Computed values

Compound & Space group & Functional & Remark & Result \\
\hline
hafnium vanadium nitride Hf2V2N3 & #44 & r2SCAN+SOC & - & unit cell volume 160.8 Å³; number of atoms in the cell 14 \\
sodium yttrium chloride Na3YCl6 & #148 & PET-MAD-S 1.6+D3(BJ) (machine-learned potential) & - & conventional cell volume (hexagonal axes, 30 atoms) 774.3 Å³ \\
Sn7PbO8 & Cm & LDA & doubtful: it relaxed to a cell whose proportions differ from the given one's by over 8% & volume of the unit cell 532.8 Å³; number of formula units Z 2; volume per atom 16.65 Å³ \\
Mg3ZnSn2O8 & R-3m & SevenNet-l3i5 (machine-learned potential) & - & cell volume V (hexagonal axes, 42 atoms) 493.5 Å³; volume per atom 11.75 Å³ \\
YRhTe & F-43m & PBEsol & - & volume of the conventional unit cell (12 atoms) 268.3 Å³ \\
Ta5S2 & I4/mmm & rev-vdW-DF2 & - & cell volume 236.6 Å³; number of atoms in the cell 14 \\
ordered Mg0.4Zn0.6S0.4Se0.6 & #160 & PBE0 & - & cell volume V (hexagonal axes) 688.7 Å³; number of atoms in the cell 30 \\
CuAgAs2Te2 & #31 & PET-OMat-S (machine-learned potential) & - & unit cell volume 329.9 Å³; number of formula units Z 2 \\
NaCl-type SnSe & - & PBE & - & unit cell volume (Z = 4) 225.2 Å³; volume per atom 28.15 Å³ \\
Nb4CN3 & #44 & PBEsol & - & unit cell volume 172.3 Å³; number of atoms in the cell 16; volume per atom 10.77 Å³ \\
Nd5Pd2O12 & C2/m & r2SCAN & - & unit cell volume (Z = 2) 554.0 Å³ \\
intermetallic ZrVMoGa4 & #119 & PBEsol & - & cell volume 216.0 Å³; number of atoms in the cell 14 \\
intermetallic HfCo4Al & #216 & r2SCAN & - & cell volume 307.9 Å³; number of formula units Z 4 \\
calcium osmium iron phosphide CaOsFeP2 & #119 & PBEsol & - & volume of the conventional unit cell (10 atoms) 149.9 Å³ \\
SiO2 & #5 & Vashishta (force field) & - & conventional cell volume (Z = 8) 411.7 Å³; volume per atom 17.15 Å³ \\
potassium cobalt telluride K2CoTe2 & #72 & r2SCAN & - & unit cell volume (Z = 4) 698.6 Å³; volume per atom 34.93 Å³ \\
ZrGe2Si3N8 & #166 & PET-OMat-S (machine-learned potential) & - & cell volume V (hexagonal axes) 420.1 Å³; number of atoms in the cell 42; volume per atom 10.00 Å³ \\
intermetallic Mo4RhPt3 & #38 & HSE06 & - & unit cell volume 235.5 Å³; number of atoms in the cell 16 \\
γ-CuBr & F-43m & r2SCAN & - & unit cell volume 180.4 Å³; number of formula units Z 4 \\
CaAl2C2 & P2/m & MACE-MPA-0 (machine-learned potential) & - & volume of the unit cell 73.49 Å³; number of formula units Z 1; volume per atom 14.70 Å³ \\
cerium nickel carbide CeNiC2 & #38 & r2SCAN+rVV10 & - & conventional cell volume (8 atoms) 104.2 Å³; volume per atom 13.03 Å³ \\
scheelite-type VYO4 & - & LDA & - & cell volume V 270.4 Å³; number of atoms in the cell 24 \\
calcium nickel boride CaNi3B2 & #191 & r2SCAN & - & unit cell volume (6 atoms) 65.46 Å³ \\
cobalt nickel silicide Co2NiSi6 & #164 & PBEsol & - & volume of the conventional unit cell (Z = 1) 113.3 Å³ \\